DFT results

[r²SCAN] Ca2Te3O8 [C2/c]: energy above hull (E_hull) = 16 meV/atom, cohesive energy = 4.48 eV per atom, mass density = 4.07 g/cc, formation energy E_f calculated with spin–orbit coupling (SOC) = -1.877 eV per atom
[r²SCAN+rVV10] C10H10N4S [P-1]: energy above hull (E_hull) = 248 meV/atom, cohesive energy = 4.87 eV per atom, mass density = 1.48 g/cc
[r²SCAN+rVV10] SiPF [R3m]: energy above hull (E_hull) = 81 meV/atom, cohesive energy = 4.52 eV per atom, mass density = 2.27 g/cc
[r²SCAN+rVV10] RbKSiSeS2 [C2/m]: energy above hull (E_hull) = 3 meV/atom, cohesive energy = 3.83 eV per atom, mass density = 2.81 g/cc
[r²SCAN+rVV10] orthorhombic MgCaSrSbAs [Cmc2₁, orthorhombic]: energy above hull (E_hull) = 0.0 meV/atom, cohesive energy = 3.57 eV per atom, mass density = 4.07 g/cc, formation energy E_f calculated with spin–orbit coupling (SOC) = -1.206 eV per atom
[r²SCAN] rhombohedral LuCa₂SbO₆ [R3̄, rhombohedral]: energy above hull (E_hull) = 27 meV/atom, cohesive energy = 5.73 eV per atom, mass density = 6.02 g/cc, formation energy E_f calculated with spin–orbit coupling (SOC) = -2.921 eV per atom
[r²SCAN+rVV10] orthorhombic Rb₅AsS₄Cl₂ [Amm2, orthorhombic]: energy above hull (E_hull) = 67 meV/atom, cohesive energy = 3.25 eV per atom, mass density = 2.86 g/cc
[r²SCAN+U] BaGdFe2O5 [Pmma]: energy above hull (E_hull) = 12 meV/atom, mass density = 6.78 g/cc
[r²SCAN+rVV10] orthorhombic C₃H₂F₃N [P2₁2₁2₁, orthorhombic]: energy above hull (E_hull) = 383 meV/atom, cohesive energy = 4.58 eV per atom, mass density = 1.76 g/cc
[r²SCAN+rVV10] Sr3Sb2 [I-42d]: energy above hull (E_hull) = 17 meV/atom, cohesive energy = 3.52 eV per atom, mass density = 4.47 g/cc, formation energy E_f calculated with spin–orbit coupling (SOC) = -1.241 eV per atom
[r²SCAN+rVV10] triclinic BOS [P1, triclinic]: energy above hull (E_hull) = 87 meV/atom, cohesive energy = 5.57 eV per atom, mass density = 2.22 g/cc
[r²SCAN] BaPbF4 [P4/mmm]: energy above hull (E_hull) = 7 meV/atom, cohesive energy = 4.76 eV per atom, mass density = 6.29 g/cc, formation energy E_f calculated with spin–orbit coupling (SOC) = -3.298 eV per atom
[r²SCAN+rVV10] K2BaHgSb2 [Pmc21]: energy above hull (E_hull) = 0.0 meV/atom, cohesive energy = 2.49 eV per atom, mass density = 5.20 g/cc, formation energy E_f calculated with spin–orbit coupling (SOC) = -0.762 eV per atom
[r²SCAN+rVV10] monoclinic Sr₅N₂S₂ [C2/m, monoclinic]: energy above hull (E_hull) = 65 meV/atom, cohesive energy = 4.28 eV per atom, mass density = 3.94 g/cc
[r²SCAN+U+rVV10] monoclinic CrLi₃Na₃Br₈ [C2/m, monoclinic]: energy above hull (E_hull) = 14 meV/atom, mass density = 3.61 g/cc
[r²SCAN+U] cubic FeGdBa₂O₆ [Fm3̄m, cubic]: energy above hull (E_hull) = 14 meV/atom, mass density = 6.90 g/cc
[r²SCAN+rVV10] LaAgSnSe3 [P21/m]: energy above hull (E_hull) = 82 meV/atom, cohesive energy = 4.28 eV per atom, mass density = 6.23 g/cc, formation energy E_f calculated with spin–orbit coupling (SOC) = -1.114 eV per atom
[r²SCAN] TiSi2O6 [Pbca]: energy above hull (E_hull) = 28 meV/atom, cohesive energy = 6.55 eV per atom, mass density = 3.19 g/cc
[r²SCAN] tetragonal GaIn₂Ba₆ [P4₂/mnm, tetragonal]: energy above hull (E_hull) = 48 meV/atom, cohesive energy = 2.58 eV per atom, mass density = 4.67 g/cc
[r²SCAN+rVV10] Mg2Al2Te2S3 [P-3m1]: energy above hull (E_hull) = 34 meV/atom, cohesive energy = 3.98 eV per atom, mass density = 3.49 g/cc, formation energy E_f calculated with spin–orbit coupling (SOC) = -1.156 eV per atom
[r²SCAN+rVV10] rhombohedral Tl₂CdC₂O₆ [R3̄m, rhombohedral]: energy above hull (E_hull) = 28 meV/atom, cohesive energy = 4.86 eV per atom, mass density = 6.78 g/cc, formation energy E_f calculated with spin–orbit coupling (SOC) = -1.319 eV per atom
[r²SCAN] monoclinic AuBiO₂ [C2/m, monoclinic]: energy above hull (E_hull) = 89 meV/atom, cohesive energy = 3.62 eV per atom, mass density = 10.02 g/cc, formation energy E_f calculated with spin–orbit coupling (SOC) = -0.656 eV per atom
[r²SCAN+rVV10] monoclinic HfTeSe [C2/m, monoclinic]: energy above hull (E_hull) = 4 meV/atom, cohesive energy = 5.22 eV per atom, mass density = 7.53 g/cc, formation energy E_f calculated with spin–orbit coupling (SOC) = -1.256 eV per atom
[r²SCAN] hexagonal PrCoC₆N₆ [P6₃/mmc, hexagonal] (remark: 4f levels left out): energy above hull (E_hull) = 245 meV/atom, mass density = 1.77 g/cc